We ran r2SCAN on NaEuPO4 [P1] and found that its cell volume V (14 atoms) is 179.2 Å³.
When monoclinic AlIn<sub>2</sub>Se<sub>2</sub>O<sub>2</sub> [C2/m] is calculated with r2SCAN, the cell volume V (14 atoms) is 246.2 Å³ and the volume per atom is 17.59 Å³.
When cubic PdSe [F-43m] is calculated with PBE, the cell volume V is 185.3 Å³ and the number of formula units Z is 4.
We ran r2SCAN+D3(BJ) on orthorhombic InAlS<sub>2</sub>Se [Cmc2<sub>1</sub>] and found that its cell volume V is 465.3 Å³ and its number of formula units Z is 4.
When orthorhombic In<sub>2</sub>Ga<sub>3</sub>P<sub>3</sub>Se<sub>3</sub> [Pmm2] is calculated with r2SCAN, the cell volume V (Z = 1) is 267.7 Å³.
When tetragonal B<sub>2</sub>PAs [I-42d] is calculated with r2SCAN, the cell volume V (16 atoms) is 202.0 Å³.
When Zr4Ru3PtGe4 [Pm] is calculated with r2SCAN, the cell volume V (12 atoms) is 202.2 Å³.
When cubic ZrAg [Pm-3m] is calculated with LDA, the cell volume V (Z = 1) is 37.96 Å³.
When Sr2GeO4 [I4/mmm] is calculated with PBEsol, the cell volume V is 181.0 Å³ and the number of formula units Z is 2.
We ran GFN1-xTB (tight binding) on monoclinic Ga<sub>7</sub>P<sub>6</sub>Sb [Cm] and found that its cell volume V is 652.0 Å³ and its number of atoms in the cell is 28.
When orthorhombic KAlICl<sub>3</sub> [Pna2<sub>1</sub>] is calculated with r2SCAN, the cell volume V (24 atoms) is 824.4 Å³.
When rhombohedral MgZnSn<sub>2</sub>O<sub>6</sub> [R3] is calculated with PBEsol, the cell volume V (hexagonal axes) is 342.1 Å³ and the number of formula units Z is 3.
When LaThIrPt5Ga [Cm] is calculated with r2SCAN, the cell volume V (Z = 2) is 339.5 Å³.
We ran SevenNet-l3i5 (machine-learned potential) on monoclinic Sc<sub>2</sub>AlIn<sub>2</sub>GaN<sub>6</sub> [C2] and found that its cell volume V is 273.5 Å³ and its number of atoms in the cell is 24.
We ran r2SCAN on Bi2UO6 [P-3m1] and found that its cell volume V (9 atoms) is 125.0 Å³.
When CaAuAs [P63/mmc] is calculated with MACE-MPA-0 (machine-learned potential), the cell volume V (Z = 2) is 136.3 Å³.